{"formula": "K3TeCl", "sg": "Pnma, No. 62", "xc": "r2SCAN+rVV10", "density [g/cm³]": 2.44, "energy above competing phases [meV/atom]": 39, "cohesive energy [eV/atom]": 2.92}
{"formula": "X2-Y2SiO5", "sg": "C2/c", "xc": "r²SCAN", "density [g/cm³]": 4.43, "energy above competing phases [meV/atom]": -36, "cohesive energy [eV/atom]": 7.04, "experimental value": "density = 4490 kg/m³ (I2/a setting)"}
{"formula": "YbSiBr6", "sg": "P-1, No. 2", "xc": "r2SCAN+rVV10", "density [g/cm³]": 3.97, "energy above competing phases [meV/atom]": 11, "cohesive energy [eV/atom]": 3.39, "states at Fermi level [per eV per atom]": 0.62}
{"formula": "a-Co0.66Ta0.17B0.11Ga0.06", "xc": "r²SCAN", "remark": "a learned potential made the glass", "density [g/cm³]": 10.8}